Calculated properties

At the PET-MAD-S 1.6 (machine-learned potential) level, Ga4P3As in P3m1 shows an average volume per atom of 20.9 Å³/atom. At the r²SCAN+rVV10 with HSE06 band edges level, Se-site O (O(Se)) in cubic lead diselenide (PbSe₂) in Pa3̄ (in the growth limit that most favours this defect) (remark: further charges may be stable) shows a defect formation energy ΔH_D,q (q = -2, E_F = E_V) of -0.09 eV. At the r2SCAN level, K2Cu3RhF12 in C2 shows a splitting between the top valence band and the next same-spin band of 0.01 eV. According to r²SCAN+U, α-CrPO4-type SrCo₂Fe(PO₄)₃ (at T = 600 K) has a phonon frequency at which cumulative κ_lat reaches 50% of the total of 59 cm-1 and a phonon frequency at which cumulative κ_lat reaches 90% of the total of 310 cm-1. At the r²SCAN+SOC level, trigonal NbMo₃CN₃ in P3m1 shows a formation energy of -0.62 eV per atom. At the r²SCAN with hybrid band edges level, amorphous Lu0.7Sn0.3O1.65 on GaN (remark: a learned potential made the glass; this method failed a lab check: barrier for electrons) shows an electron tunneling barrier of 0.25 eV. At the r2SCAN level, hexagonal ordered Hf₀.₅Ti₀.₅Zn₃ in P6̄m2 shows a main component V_zz of the EFG tensor at Hf of 12.1 ×10²¹ V/m², an electric field gradient asymmetry η at the hafnium nucleus of 0.00, an abs(C_Q) for Hf of 986 MHz, a highest ν_NQR(Hf) of 211 MHz, a main component V_zz of the EFG tensor at Ti of 1.39 ×10²¹ V/m² and an electric field gradient asymmetry η at the titanium nucleus of 0.00. At the PBEsol level, N-site F (F(N)) in tetragonal manganese(II) nitride (Mn₃N₂) in I4/mmm (sublattice concentration 1/16) shows a DOS within ~0.4 eV of E_F of 0.650 states/eV per atom, a DOS spin polarization near E_F of 0.42 %, a cell spin magnetic moment of 0.353 Bohr magnetons and a max. atomic spin moment m_s of 2.818 Bohr magnetons. According to r²SCAN with the coupling to phonons, hexagonal Ag₃Ga in P6̄m2 has a Sommerfeld constant γ from r2SCAN of 3.13 mJ/(mol K²). According to r2SCAN, tetragonal La₂Pt₄Zn₃In in P4̄m2 has a Re(ε) at 633 nm of -6.0 and an imaginary part of the dielectric function at 633 nm of 13. According to r2SCAN, hexagonal Nd₃MnGaS₇ in P6₃ (remark: 4f levels left out) has an energy above the hull (EAH) of 0.0 meV atom⁻¹, a crystallographic density D_x of 4.86 g cm⁻³ and a total magnetic moment without the 4f contribution of 0.00 μB per formula unit. According to r²SCAN+SOC, Ta3MoFe2 in P4/mmm has a MAE/V of 6.85 MJ/m³ and a magnetocrystalline anisotropy energy of 1.9 meV per magnetic atom. At the r2SCAN level, monoclinic Ra₂BiTaO₆ in C2/m shows an average volume per atom of 16.3 Å³/atom. According to r²SCAN+rVV10 with HSE06 band edges, a S monovacancy (V(S)) in orthorhombic KCuS in Pnma (remark: further charges may be stable) has a zero-phonon energy for electron capture at a centre of charge +1 of 2.42 eV, a relaxation energy for electron capture in charge state +1 of 0.29 eV, an average phonon energy for electron capture in charge state +1 of 23 meV, a lower bound to the Huang-Rhys S factor for electron capture at a centre in charge state +1 of 12.6, a classical electron capture barrier for charge state +1 of 3.87 eV and an E_em (radiative e⁻ capture, initial charge +1) of 2.13 eV. According to r²SCAN+rVV10, triclinic C₂₃H₂₉O₄P in P1 has a computed direct band gap of 4.42 eV. According to r2SCAN, tetragonal YCo₉Al₂ in P4/mbm has a mean net atomic charge of Y from Bader analysis of 1.68 e, a mean net atomic charge of Co from Bader analysis of -0.54 e and a mean net atomic charge of Al from Bader analysis of 1.59 e. At the PBEsol level, ZnHg5S2Te4 in P3m1 shows a shear modulus (VRH average) of 15.13 GPa, a Young's modulus E in the Hill approximation of 40.96 GPa, a C11 of 70.96 GPa, a C12 of 35.37 GPa, a C13 of 32.04 GPa and a C33 of 79.81 GPa. According to r2SCAN, tetragonal Sr₄Mg₃Ag in P4/mmm has a D(E_F) of 0.81 per eV per atom. At the PBEsol level, tetragonal indium monoselenide (InSe) in I4/mmm (+0.5% equibiaxial strain in (001)) shows a DOS within ~0.2 eV of E_F of 0.155 states/eV per atom, an average Fermi velocity of 5.010 10⁵ m/s, an energy relative to the unstrained structure of 0.408 meV atom⁻¹ and a half-trace of the in-plane stress tensor (compression negative) of 0.603 GPa. According to r2SCAN, the (111) facet of cubic Fe₇Rh in Im3̄m has a γ_surf of 2.66 J m-2. At the r²SCAN+rVV10 level, the 119Sn Mössbauer spectrum of trigonal HfSnCl₆ in P3̄1c shows a Sn isomer shift relative to CaSnO₃ or SnO₂ of 4.31 mm/s, a ΔE_Q(Sn) of -0.21 mm/s, a main component V_zz of the EFG tensor at Sn of 2.55 ×10²¹ V/m² and an electric field gradient asymmetry η at the tin nucleus of 0.00. According to r²SCAN+U, rhombohedral ordered Zr₀.₅Ti₀.₅F₃ in R3̄m has a net spin moment of 0.00 μ_B/atom. At the r²SCAN+rVV10 level, Rb2BaMgBi2 in Pmc21 shows a NN Mg–Bi separation of 3.06 Å, a NN Ba–Bi separation of 3.53 Å and a NN Rb–Bi separation of 3.55 Å. At the r2SCAN level, rhombohedral Nb₂VC₂ in R3̄m (spin-orbit: if heavy) shows a ρ(300 K) for 8 nm × 8 nm wire (r2SCAN, SOC-corrected where applicable) of 30.4 μΩ cm. At the r²SCAN+U level, rhombohedral Ni₂FeAsO₆ in R3 shows a splitting between the top valence band and the next same-spin band of 0.00 eV. At the r2SCAN level, orthorhombic Ca₄Cu₄As₂BiSb in Imm2 shows a DOS within ~0.4 eV of E_F of 0.226 states/eV per atom and a frequency of the highest optical mode at Γ in the computed cell of 247.7 cm-1. According to PET-MAD-S 1.6 (machine-learned potential), tetragonal ordered MgSi₀.₅Sn₀.₅ in I4/mmm has a C11 of 56.65 GPa, a C12 of 64.72 GPa, a C13 of 24.53 GPa, a C33 of 111.3 GPa and a C44 of 11.02 GPa. At the r²SCAN+U level, triclinic NaFe₄Mo₅O₂₀ in P1̄ shows a computed direct band gap of 0.70 eV. At the r²SCAN+rVV10 level, trigonal InSnSe in P3̄m1 shows a mean vibrational wavenumber of the In sublattice of 108 cm-1, a mean vibrational wavenumber of the Sn sublattice of 130 cm-1 and a mean vibrational wavenumber of the Se sublattice of 126 cm-1. According to r²SCAN+rVV10, monoclinic C₈H₁₆N₂O₂S₂ in P2₁/c has an electron density-of-states effective mass of 5.8 mₑ, a N_c at 300 K of 3.5e+20 cm⁻³, an energy distance from the lowest conduction band to the next of 0.00 eV, an effective mass of holes of 8.6 mₑ, a density of states effective mass of holes of 10 mₑ and a valence band effective density of states N_v at 300 K of 8.3e+20 cm⁻³. At the r2SCAN level, tetragonal BaSrBiInO₆ in P4₂/nnm shows an energy above the hull (EAH) of 13 meV atom⁻¹, an atomisation energy per atom of 4.69 eV per atom, a crystallographic density D_x of 7.27 g cm⁻³ and a formation energy per atom including spin-orbit coupling of -2.086 eV per atom. At the r2SCAN level, cubic yttrium trihydride (YH₃) in Fm3̄m shows a formation energy of -0.63 eV per atom. As measured, YH3 (P-3c1) has a formation enthalpy of -64 kcal/mol (298.15 K).